Compound	Symmetry	Case	Theory	Remark	Result
magnesium tetraboride (MgB₄)	Pnma	neutral vacant B site (Va_B), under boron-rich conditions, 8d position at fractional coordinates 0.13, 0.06, 0.44	r²SCAN	-	defect formation energy (no ionic relaxation) 3.25 eV
Fe₇O₈	P1̄	-	r²SCAN+U shifted to the HSE06 gap	-	computed onset–gap separation (E_onset − E_gap) 0.11 eV; threshold energy for direct absorption of 10 per micrometer 1.83 eV; linear absorption coefficient (direct transitions, 589 nm) 3.9 per μm; ideal PCE at 0.5 μm absorber thickness (direct transitions only) 28.8 %
Ca₂Au₇Ge	P4̄m2	-	r²SCAN	-	Au 5d orbital occupancy per atom 9.8; gold 5d band centre (filled states only, Fermi level at zero) -4.54 eV; Ge 4s orbital occupancy per atom 1.8; germanium 4s band centre (filled states only, Fermi level at zero) -8.20 eV; Ge 4p orbital occupancy per atom 3.0; germanium 4p band centre (filled states only, Fermi level at zero) -3.52 eV
potassium fluorotitanate (K₂TiF₆)	P6₃mc	-	r²SCAN	-	K 3p orbital occupancy per atom 6.0; occupied K 3p band center relative to the valence band maximum -9.07 eV; Ti 3d orbital occupancy per atom 1.8; occupied Ti 3d band center relative to the valence band maximum -2.38 eV; F 2p orbital occupancy per atom 5.6; occupied F 2p band center relative to the valence band maximum -1.20 eV
BaV₂P₂	I4/mmm	-	r²SCAN	-	R(450 nm) 37 %; R(550 nm) 34 %; R(633 nm) 40 %; R(650 nm) 41 %
Zr₄AlAs	P4/mcc	-	r²SCAN	-	Zr 4d orbital occupancy per atom 3.1; zirconium 4d band centre (filled states only, Fermi level at zero) -1.37 eV; Al 3p orbital occupancy per atom 2.4; aluminum 3p band centre (filled states only, Fermi level at zero) -2.02 eV; As 4s orbital occupancy per atom 1.5; arsenic 4s band centre (filled states only, Fermi level at zero) -11.92 eV
CuGaRhO₄	P4₁22	600 K	r²SCAN	-	third- to second-order force ratio F3/F2 in percent at classical thermal displacements 22; four-phonon percentage of the total scattering rate of heat-carrying phonons 13; wave-like tunneling share of κL in percent 27
magnesium thiogallate (MgGa₂S₄)	P4̄2m	-	PBEsol+D3	-	ΔEf -1.04 eV per atom
Ca4AsNSe	I4mm	at 300 K	r²SCAN	-	phononic part of the thermal conductivity 2.2 W/(m·K); isotopically pure lattice thermal conductivity 2.2 W/(m·K); κL at 100 nm grain size 1.7 W/(m·K); thermal diffusivity α (lattice only) 1.4 mm²/s; isochoric volumetric heat capacity 1.63 MJ/(m³ K); heat-capacity-weighted anharmonic phonon linewidth as a percentage of frequency 4.9
MgSi2B12	Pnma	Ge on Si's site, site 4c at 0.42 0.25 0.1, in the growth that favours it most	r²SCAN with HSE06 band edges	-	formation energy E_f of the defect with charge 0 for a Fermi level at the top of the valence band 0.03 eV
MgLi₂SiS₄	I4̄2m	-	LDA	-	cell volume per atom 19.2 Å³/atom
LuIrSn	P6̄2m	-	r²SCAN	-	shortest Ir–Sn distance 2.73 angstrom; shortest Lu–Ir distance 2.96 angstrom
LaZn₂Sb	P4/mmm	-	PBEsol	-	ΔEf -0.42 eV per atom
Th₂Pd	I4/mcm	-	r²SCAN	-	ΔEf -0.51 eV per atom
ScTaB4	Immm	-	PBEsol	-	min. optical phonon freq. at Γ (imag. as negative) 255.8 cm^-1; λ 0.150; 300 K electron mean free path 32.51 nm
NiRh₈	I4/mmm	-	r²SCAN	metallic, and in good metals electrons carry most of the heat	K/G 1.86; longitudinal elastic wave velocity (vl) 6.20 km s⁻¹; sound velocity vT (shear mode) 3.47 km s⁻¹; mean sound speed 3.86 km s⁻¹; Debye temperature θD 484 K; minimum lattice thermal conductivity 1.3 W/(m·K)
V4SiC2P	P-6m2	-	r²SCAN	-	(ρλ)_max (worst transport axis) 12.4 ×10⁻¹⁶ Ω m²
Ba₂Ta₂O₇	Cmcm	conduction-band electrons	HSE06+SOC	-	peak relaxation-time-normalized power factor at 300 K with S at least 100 μV K⁻¹ in absolute value 4.8 ×10¹⁰ W/(m K² s)
Lu₂ZnTiO₆	R3̄	-	PBEsol	-	min. optical phonon freq. at Γ (imag. as negative) 110.0 cm^-1; relative permittivity εr (electronic contribution, averaged over directions) 5.270; n∞ (orientational average) 2.296; optical anisotropy Δn (ne − no) 0.033
TlScVCl₆	P3̄1c	-	HSE06	-	highest V on-site moment magnitude within atom-centered spheres 2.49 Bohr magnetons
HgCd2Se3	Cc	Li on Cd's site, site 4a at 0.0 0.25 0.5, in the growth that favours it most	r²SCAN+rVV10 with HSE06 band edges	-	formation energy (EF = Eg/2) 0.45 eV
Zr4Rh3Au	Imm2	-	r²SCAN	-	Zr 4d orbital occupancy per atom 2.9; zirconium 4d band centre (filled states only, Fermi level at zero) -2.38 eV; Rh 4d orbital occupancy per atom 8.3; rhodium 4d band centre (filled states only, Fermi level at zero) -2.93 eV; Au 5d orbital occupancy per atom 9.5; gold 5d band centre (filled states only, Fermi level at zero) -5.63 eV
CaYbPBr	R3m	-	HSE06	-	computed Eg (direct) 1.43 eV; computed energy gap including spin-orbit interaction 0.80 eV; computed direct band gap with SOC 0.88 eV
zinc metavanadate (ZnV₂O₆)	P1̄	-	r²SCAN shifted to the HSE06 gap	-	threshold energy for direct absorption of 1 per micrometer 3.93 eV; computed onset–gap separation (E_onset − E_gap) 0.26 eV; threshold energy for direct absorption of 10 per micrometer 4.24 eV; linear absorption coefficient (direct transitions, 589 nm) 0.00 per μm; ideal PCE at 0.5 μm absorber thickness (direct transitions only) 0.1 %